Computed values

r2SCAN meta-GGA run on DyMoB4 in Pbam, at 300 K finished: κL = 32 W/(m K), isotopically pure lattice thermal conductivity = 35 W/(m K), lattice thermal conductivity κL for 100 nm grains = 10 W/(m K), lattice thermal diffusivity αL = 12 mm²/s, CV/V = 2.57 MJ/(m³ K), heat-capacity-weighted anharmonic phonon linewidth as a percentage of frequency = 0.38